| Compound | Space group | Functional | Result |
|---|---|---|---|
| Ra2ZrSnO6 | Fm-3m | MS0 | unit cell volume 596.1 Å³; number of atoms in the cell 40 |
| CsSrBi6 | R-3m, No. 166 | DFT-r2SCAN | unit cell volume (hexagonal axes, 48 atoms) 1847 Å³; volume per atom 38.47 Å³ |
| Rb2MnBr5 | P4/mmm, No. 123 | DFT-r2SCAN | unit cell volume 287.4 Å³; number of atoms in the cell 8; volume per atom 35.92 Å³ |
| Co6PdRu | Pmm2, No. 25 | r2SCAN-L | unit cell volume (Z = 1) 94.83 Å³ |
| ScCoC2 | P4/nmm | MACE-MPA-0 (machine-learned potential) | unit cell volume (Z = 2) 81.53 Å³ |
| orthorhombic copper germanium selenide | Imm2, No. 44 | DFT-r2SCAN | unit cell volume (Z = 2) 258.8 Å³ |
| tetragonal zirconium oxide | - | DFT-HSE06 | unit cell volume (Z = 2) 66.96 Å³ |
| ScCo2CSi | Fmm2, No. 42 | BEEF-vdW | unit cell volume (Z = 4) 225.4 Å³; volume per atom 11.27 Å³ |
| K7Fe5S10 | C2/c | r2SCAN+rVV10 | unit cell volume (88 atoms) 2197 Å³ |
| GeS | R3m | MACE-MPA-0 (machine-learned potential) | unit cell volume (hexagonal axes, 6 atoms) 126.0 Å³ |
| Cs3YbF6 | Fm-3m, No. 225 | DFT-PBE | unit cell volume 1006 Å³; number of atoms in the cell 40 |
| TiRhCu4 | F-43m, No. 216 | DFT-r2SCAN | unit cell volume (Z = 4) 300.8 Å³ |